* Rb2NaPuOF5 (space group I4mm, no. 107): r²SCAN+U energy above hull 69 meV/atom, density 5.11 g/cm³
* ordered Ba0.25Sr0.75O2 (space group Fmmm, no. 69): RS-DDH calculated smallest direct gap 5.332 eV
* IrTeI (space group P3m1, no. 156): DFT-LDA lowest optical phonon at the zone centre (negative if imaginary) 125.9 cm⁻¹
* NbPt2Cu (space group Pmmn): DFT (r2SCAN) mean interband ε2 from 800 to 2500 nm 25